SbAs$_3$O$_6$ (0 0 1) (Pc, monoclinic) by DFT (r2SCAN) => surface energy σ 0.06 J m⁻²
YV$_6$Sn$_6$ (0001) (P6/mmm, hexagonal), outermost layer half a layer of Sn, subsurface Sn by DFT (r2SCAN) => surface energy σ 1.53 J m⁻²
Sc$_2$Te (1 0 1) (Pnma, orthorhombic), outermost layer Sc, subsurface Sc, Te, Sc, Te and Sc by DFT (r2SCAN) => surface energy σ 1.04 J m⁻²
Pt$_5$Ni (10$\bar{1}$0) (P$\bar{6}$2m, hexagonal), 16.3 Å thin film by HISS (remark: doubtful: it includes the strain energy of another functional's geometry) => surface energy σ 1.80 J m⁻²
AgPS (1 0 0) (Pnma, orthorhombic), outermost layer S, subsurface Ag by DFT (r2SCAN) => surface energy σ 0.27 J m⁻²
TaReNiB$_2$ (0 1 1) (Imm2, orthorhombic), spin polarisation off by DFT (PBEsol) => surface energy σ 3.69 J m⁻²
SrCuSeF (1 0 1) (P4/nmm, tetragonal), outermost layer Sr, subsurface CuF by DFT (r2SCAN) => surface energy σ 0.66 J m⁻²
MgHf3N4 (R-3m), (01-18) surface by DFT (r2SCAN) => surface energy σ 1.53 J m⁻²
Zr$_4$O (0001) (R$\bar{3}$, rhombohedral), outermost layer 3 Zr, subsurface O, 3 Zr and O by DFT (r2SCAN) => surface energy σ 1.99 J m⁻²
YSeF (11$\bar{2}$0) (P6$_3$/mmc, hexagonal), 5.9 Å thin film by DFT (PBEsol) => surface energy σ 0.87 J m⁻²
Cd31GeSe24S8 (Cm), (010) surface by DFT (r2SCAN) => surface energy σ 0.32 J m⁻²
Sr$_3$LaZr$_4$AsO$_{11}$ (0 0 1) (P2$_1$, monoclinic) by DFT (r2SCAN) => surface energy σ 0.62 J m⁻²
Ni$_4$AlSi$_3$ (21$\bar{3}$1) (R3, rhombohedral), spin polarisation off by DFT (r2SCAN) => surface energy σ 1.39 J m⁻²
FeAlN$_2$ (1 0 0) (Pna2$_1$, orthorhombic) by DFT (r2SCAN) => surface energy σ 1.95 J m⁻²
Ca2YAu3 (Cmmm), (130) surface, ending in half a plane of Au over Au and Ca2Y by DFT (r2SCAN) => surface energy σ 0.99 J m⁻²
AgTe$_3$ (1 0 0) (Im$\bar{3}$m, cubic), outermost layer AgTe$_3$, subsurface AgTe$_3$ by r²SCAN+rVV10 => surface energy σ 0.37 J m⁻²
Ta$_5$GaSn$_2$ (1 1 1) (I4/mcm, tetragonal) by DFT (r2SCAN) (remark: perhaps lowered by a distortion) => surface energy σ 2.03 J m⁻²
TlReO4 (Pbcn), (001) surface by r²SCAN+rVV10 => surface energy σ 0.24 J m⁻²
Pt$_4$AuCu (1 1 0) (P4/mmm, tetragonal), 9.8 Å thin film by EAM (force field) => surface energy σ 2.04 J m⁻²
MgCdZn$_2$Se$_4$ (1 0 2) (I$\bar{4}$2m, tetragonal) by DFT (r2SCAN) => surface energy σ 0.43 J m⁻²
MgZnSnGeN$_4$ (1 0 0) (Pc, monoclinic) by DFT (r2SCAN) => surface energy σ 1.78 J m⁻²
CuBe$_5$O$_6$ (1 0 1) (P4$_2$/mmc, tetragonal) by r²SCAN+U => surface energy σ 1.59 J m⁻²
MgFe$_2$As$_2$ (1 0 $\bar{1}$) (P2/c, monoclinic) by DFT (r2SCAN) => surface energy σ 0.69 J m⁻²
Na$_3$Ag$_3$W$_2$O$_6$F$_6$ (0001) (R$\bar{3}$, rhombohedral) by r²SCAN+rVV10 => surface energy σ 0.56 J m⁻²